Computed values

Compound & Symmetry & Functional & Result \\
\hline
CrMo$_{5}$Te$_{8}$ & P1 & r²SCAN+rVV10 & volume of the unit cell 359.5 Å³; number of atoms in the cell 14 \\
bcc tungsten & - & DFT-LDA & unit cell volume 30.78 Å³; number of atoms in the cell 2 \\